{"formula": "monoclinic MnTiO₄", "sg": "P2₁/m", "xc": "r2SCAN+U", "unit cell volume [Å³]": 128.9, "number of atoms in the cell": 12}
{"formula": "B19 TiPd", "sg": "Pmma", "xc": "SCAN", "unit cell volume (Z = 2) [Å³]": 61.16}
{"formula": "Y2CoPtB", "sg": "P4/mmm", "xc": "PET-OMat-S (machine-learned potential)", "unit cell volume [Å³]": 92.97, "number of atoms in the cell": 5}
{"formula": "tetragonal KMo₁₄Sb₄", "sg": "P4/mmm", "xc": "DFT-r2SCAN", "unit cell volume (19 atoms) [Å³]": 378.1}
{"formula": "tetragonal CaW₂Al₄", "sg": "I4/mmm", "xc": "DFT-r2SCAN", "unit cell volume [Å³]": 240.9, "number of formula units Z": 2, "volume per atom [Å³]": 17.21}
{"formula": "wurtzite ZnTe", "sg": "P63mc", "xc": "DFT-PBEsol", "unit cell volume (4 atoms) [Å³]": 111.7}
{"formula": "CsCl-type HfCo", "xc": "PBE0", "unit cell volume [Å³]": 32.96, "number of atoms in the cell": 2, "volume per atom [Å³]": 16.48}
{"formula": "trigonal CuScS₂", "sg": "P3m1", "xc": "r2SCAN+D4", "unit cell volume (4 atoms) [Å³]": 71.60}
{"formula": "pyrochlore yttrium dititanate", "xc": "DFT-PBEsol", "unit cell volume (Z = 8) [Å³]": 1014}
{"formula": "orthorhombic TiV₂Al₃", "sg": "Cmmm", "xc": "DFT-r2SCAN", "unit cell volume (12 atoms) [Å³]": 182.2}
{"formula": "Na4Be7P6", "sg": "C2", "xc": "DFT-PBE", "unit cell volume [Å³]": 517.5, "number of atoms in the cell": 34}
{"formula": "magnetite (ferroferric oxide)", "sg": "Fd3̄m", "xc": "MACE-MPA-0 (machine-learned potential)", "unit cell volume (56 atoms) [Å³]": 639.9, "volume per atom [Å³]": 11.43}
{"formula": "monoclinic Ir₄GeSi₃", "sg": "Pm", "xc": "PET-OMat-S (machine-learned potential)", "unit cell volume (8 atoms) [Å³]": 119.5}
{"formula": "cubic Al₃GaP₄", "sg": "P4̄3m", "xc": "MACE-MPA-0 (machine-learned potential)", "unit cell volume [Å³]": 166.0, "number of formula units Z": 1}
{"formula": "tetragonal CrFe₅Al₂", "sg": "I4/mmm", "xc": "PET-OMat-S (machine-learned potential)", "unit cell volume [Å³]": 181.6, "number of formula units Z": 2}
{"formula": "NaLiFeI5", "sg": "C2/c", "xc": "r2SCAN+U+rVV10", "unit cell volume [Å³]": 1176, "number of atoms in the cell": 32}
{"formula": "WGaCl6", "sg": "F-43m", "xc": "DFT-PBEsol", "unit cell volume [Å³]": 842.1, "number of formula units Z": 4}
{"formula": "trigonal Mg₄Nb₂O₉", "sg": "P3̄c1", "xc": "r2SCAN+rVV10", "unit cell volume (30 atoms) [Å³]": 320.4}
{"formula": "triclinic Cu₄Cd₂Si₂Te₅S₃", "sg": "P1", "xc": "SevenNet-l3i5+D3(BJ) (machine-learned potential)", "unit cell volume [Å³]": 382.5, "number of atoms in the cell": 16, "volume per atom [Å³]": 23.91}
{"formula": "tetragonal Cd₂GeSiN₄", "sg": "I4̄", "xc": "DFT-r2SCAN", "unit cell volume [Å³]": 198.1, "number of formula units Z": 2}
{"formula": "cubic Tl₂CdNiF₆", "sg": "Fm3̄m", "xc": "r2SCAN+U", "unit cell volume [Å³]": 609.2, "number of formula units Z": 4, "volume per atom [Å³]": 15.23}
{"formula": "monoclinic Ti₃VO₈", "sg": "Cm", "xc": "MACE-MPA-0+D3(BJ) (machine-learned potential)", "unit cell volume (Z = 2) [Å³]": 288.7}
{"formula": "Ca2HfPt7P3", "sg": "I-4m2", "xc": "DFT-r2SCAN", "unit cell volume (Z = 2) [Å³]": 446.9}
{"formula": "NaBeAs", "sg": "P63/mmc", "xc": "DFT-PBEsol", "unit cell volume (6 atoms) [Å³]": 111.1, "volume per atom [Å³]": 18.51}
{"formula": "cubic Mg₂Pt₃O₈", "sg": "P4₃32", "xc": "DFT-r2SCAN", "unit cell volume [Å³]": 623.0, "number of atoms in the cell": 52}
{"formula": "tetragonal NbMo₄Pt₂Al", "sg": "P4̄m2", "xc": "DFT-PBEsol", "unit cell volume (Z = 1) [Å³]": 123.4}
{"formula": "CuGa2Si2", "sg": "P-3m1", "xc": "DFT-r2SCAN", "unit cell volume [Å³]": 96.10, "number of atoms in the cell": 5}
{"formula": "monoclinic ScSbTe₃", "sg": "C2/m", "xc": "PBE+D3(BJ)", "unit cell volume [Å³]": 575.6, "number of formula units Z": 4}
{"formula": "orthorhombic Ni₁₃Zn₃", "sg": "Amm2", "xc": "DFT-r2SCAN", "unit cell volume (Z = 2) [Å³]": 348.8, "volume per atom [Å³]": 10.90}
{"formula": "In2SbP", "sg": "Cm", "xc": "r2SCAN+rVV10", "unit cell volume (16 atoms) [Å³]": 475.5}
{"formula": "tetragonal Nb₅Ru₃", "sg": "P4/mmm", "xc": "DFT-r2SCAN", "unit cell volume [Å³]": 130.8, "number of formula units Z": 1}
{"formula": "monoclinic NbWSe₄", "sg": "P2/m", "xc": "GFN1-xTB (tight binding)", "unit cell volume [Å³]": 105.5, "number of atoms in the cell": 6}